Within r²SCAN, Be4TeO7 (F-43m) (remark: signs depend on the cell's orientation) is found to have a piezoelectric constant d14 of 0.0 pC/N.

Ga$_{4}$SnSe$_{7}$ (Pc) was studied in r2SCAN+rVV10 and r2SCAN (remark: signs depend on the cell's orientation), where its piezoelectric constant d31 equals -1.2 pC/N, its piezoelectric constant d32 equals 4.1 pC/N, its piezoelectric constant d33 equals -2.5 pC/N and its piezoelectric constant d35 equals -9.8 pC/N.

Within r2SCAN+rVV10 and r2SCAN, ZnAl$_{2}$Te$_{3}$Se (P1) (remark: signs depend on the cell's orientation) is found to have a piezoelectric constant d21 of 0.3 pC/N, a piezoelectric constant d22 of -0.6 pC/N, a piezoelectric constant d23 of -0.2 pC/N, a piezoelectric constant d24 of 0.0 pC/N, a piezoelectric constant d25 of 1.8 pC/N and a piezoelectric constant d26 of 0.2 pC/N.

Ca$_{2}$AlCrO$_{5}$ (Ima2) was studied in r2SCAN+U and HSE06 (remark: signs depend on the cell's orientation), where its piezoelectric constant d15 equals -4.6 pC/N, its piezoelectric constant d24 equals -1.0 pC/N, its piezoelectric constant d31 equals -3.4 pC/N, its piezoelectric constant d32 equals -0.9 pC/N and its piezoelectric constant d33 equals 2.1 pC/N.

ZnScGaO$_{4}$ (R3m) was studied in r²SCAN (remark: signs depend on the cell's orientation), where its piezoelectric constant d15 equals 3.6 pC/N, its piezoelectric constant d22 equals 1.8 pC/N, its piezoelectric constant d31 equals 1.2 pC/N and its piezoelectric constant d33 equals -2.8 pC/N.

Within r2SCAN+rVV10 and r2SCAN, Mg$_{3}$In$_{2}$S$_{6}$ (R3) (remark: signs depend on the cell's orientation) is found to have a piezoelectric constant d11 of -0.4 pC/N, a piezoelectric constant d14 of 1.8 pC/N, a piezoelectric constant d15 of -11.0 pC/N, a piezoelectric constant d22 of 0.0 pC/N, a piezoelectric constant d31 of -7.9 pC/N and a piezoelectric constant d33 of 15.1 pC/N.

Within r²SCAN, CaGe$_{4}$O$_{9}$ (C2) (remark: signs depend on the cell's orientation) is found to have a piezoelectric constant d14 of -6.4 pC/N, a piezoelectric constant d16 of -22.6 pC/N, a piezoelectric constant d21 of -0.5 pC/N, a piezoelectric constant d22 of -7.7 pC/N, a piezoelectric constant d23 of 2.3 pC/N and a piezoelectric constant d25 of -2.2 pC/N.

orthorhombic ZnSiN$_{2}$ was studied in r²SCAN (remark: signs depend on the cell's orientation), where its piezoelectric constant d15 equals -2.9 pC/N, its piezoelectric constant d24 equals -2.4 pC/N, its piezoelectric constant d31 equals -1.2 pC/N, its piezoelectric constant d32 equals -1.3 pC/N and its piezoelectric constant d33 equals 2.2 pC/N.

CaFeOSe (Cmc2$_{1}$) was studied in r2SCAN and HSE06 (remark: signs depend on the cell's orientation), where its piezoelectric constant d15 equals -8.7 pC/N, its piezoelectric constant d24 equals -9.9 pC/N, its piezoelectric constant d31 equals 0.7 pC/N, its piezoelectric constant d32 equals -4.0 pC/N and its piezoelectric constant d33 equals 0.7 pC/N.

Within r2SCAN+U and HSE06, V$_{3}$Mo(PO$_{4}$)$_{6}$ (P1) (remark: signs depend on the cell's orientation) is found to have a piezoelectric constant d21 of 0.7 pC/N, a piezoelectric constant d22 of 0.1 pC/N, a piezoelectric constant d23 of -0.1 pC/N, a piezoelectric constant d24 of -1.1 pC/N, a piezoelectric constant d25 of -1.5 pC/N and a piezoelectric constant d26 of -0.8 pC/N.

SrZnO2 (Pna21) was studied in r²SCAN (remark: signs depend on the cell's orientation), where its piezoelectric constant d15 equals -24.6 pC/N, its piezoelectric constant d24 equals -13.0 pC/N, its piezoelectric constant d31 equals -2.8 pC/N, its piezoelectric constant d32 equals -45.4 pC/N and its piezoelectric constant d33 equals 49.5 pC/N.

CuAlTeSe (I2$_{1}$2$_{1}$2$_{1}$) was studied in r²SCAN (remark: signs depend on the cell's orientation), where its piezoelectric constant d14 equals -0.1 pC/N, its piezoelectric constant d25 equals 0.1 pC/N and its piezoelectric constant d36 equals -0.6 pC/N.

Within r²SCAN, Cu2MgSiSeS3 (Cm) (remark: signs depend on the cell's orientation) is found to have a piezoelectric constant d11 of 0.2 pC/N, a piezoelectric constant d12 of 0.1 pC/N, a piezoelectric constant d13 of -0.3 pC/N, a piezoelectric constant d15 of 4.8 pC/N, a piezoelectric constant d24 of -3.0 pC/N and a piezoelectric constant d26 of -1.1 pC/N.

Within r²SCAN, ZnGa$_{2}$TeS$_{3}$ (P1) (remark: signs depend on the cell's orientation) is found to have a piezoelectric constant d11 of 1.2 pC/N, a piezoelectric constant d12 of 0.2 pC/N, a piezoelectric constant d13 of -0.5 pC/N, a piezoelectric constant d14 of -1.3 pC/N, a piezoelectric constant d15 of -1.6 pC/N and a piezoelectric constant d16 of 0.7 pC/N.

HgZnSe$_{2}$ (P$\bar{4}$m2) was studied in r2SCAN+rVV10 and r2SCAN (remark: signs depend on the cell's orientation), where its piezoelectric constant d15 equals -20.5 pC/N and its piezoelectric constant d31 equals -3.4 pC/N.

Within r²SCAN, half-Heusler LiGaSi (remark: signs depend on the cell's orientation) is found to have a piezoelectric constant d14 of 2.0 pC/N.

Within r2SCAN+rVV10 and r2SCAN, Sr$_{4}$OBr$_{6}$ (P6$_{3}$mc) (remark: signs depend on the cell's orientation) is found to have a piezoelectric constant d15 of 2.4 pC/N, a piezoelectric constant d31 of 1.7 pC/N and a piezoelectric constant d33 of -4.3 pC/N.

BaLa$_{2}$Ge$_{2}$S$_{8}$ (Cc) was studied in r2SCAN+rVV10 and r2SCAN (remark: signs depend on the cell's orientation), where its piezoelectric constant d11 equals 3.0 pC/N, its piezoelectric constant d12 equals -1.7 pC/N, its piezoelectric constant d13 equals -0.3 pC/N, its piezoelectric constant d15 equals -12.6 pC/N, its piezoelectric constant d24 equals 12.9 pC/N and its piezoelectric constant d26 equals 7.4 pC/N.

Within r²SCAN, hexagonal BiPO$_{4}$ (P3$_{1}$21) (remark: signs depend on the cell's orientation) is found to have a piezoelectric constant d11 of -20.6 pC/N and a piezoelectric constant d14 of -8.2 pC/N.

Within r²SCAN, langasite-type Sr$_{3}$Ga$_{3}$TaSi$_{2}$O$_{14}$ (remark: signs depend on the cell's orientation) is found to have a piezoelectric constant d11 of -4.3 pC/N and a piezoelectric constant d14 of -0.9 pC/N.

Within r²SCAN, AlNb$_{3}$(AsO$_{4}$)$_{6}$ (R3) (remark: signs depend on the cell's orientation) is found to have a piezoelectric constant d11 of 0.0 pC/N, a piezoelectric constant d14 of -2.0 pC/N, a piezoelectric constant d15 of 2.5 pC/N, a piezoelectric constant d22 of 0.6 pC/N, a piezoelectric constant d31 of -0.4 pC/N and a piezoelectric constant d33 of -0.8 pC/N.

Within r²SCAN, Na$_{2}$UTeO$_{7}$ (Ama2) (remark: signs depend on the cell's orientation) is found to have a piezoelectric constant d15 of -6.0 pC/N, a piezoelectric constant d24 of -1.3 pC/N, a piezoelectric constant d31 of -1.0 pC/N, a piezoelectric constant d32 of -0.1 pC/N and a piezoelectric constant d33 of -4.0 pC/N.

NbOF$_{3}$ (P2$_{1}$2$_{1}$2$_{1}$) was studied in r²SCAN (remark: signs depend on the cell's orientation), where its piezoelectric constant d14 equals 13.8 pC/N, its piezoelectric constant d25 equals 11.1 pC/N and its piezoelectric constant d36 equals 15.2 pC/N.